corundum (Al2O3), Si(Al)-C(Al) associate
functional: PBE0
(3+/2+) level relative to the valence band maximum: 0.46 eV
(2+/+) level relative to the valence band maximum: 4.77 eV
(+/0) level relative to the valence band maximum: 5.12 eV
(0/−) level relative to the valence band maximum: 5.97 eV

monoclinic Bi6HfO8(PO4)2 (space group C2, no. 5), point defect V(O), Wyck. 2b, frac. coords. 0 0.76 0.5
functional: HSE06
remark: further charges may be stable
(2+/0) level relative to the valence band maximum: 2.80 eV
(2+/0) level's depth below the conduction band minimum: 1.32 eV

AgIn2SbTe2 (space group Cmc21), interstitial H
functional: HSE06
(+/0) level relative to the valence band maximum: 0.47 eV
(+/0) level's depth below the conduction band minimum: 0.00 eV

α-PbO2-type TiO2, point defect H(i)
functional: r2SCAN with HSE06 band edges
remark: further charges may be stable
(+/0) level relative to the valence band maximum: 3.76 eV
(+/0) level's depth below the conduction band minimum: 0.43 eV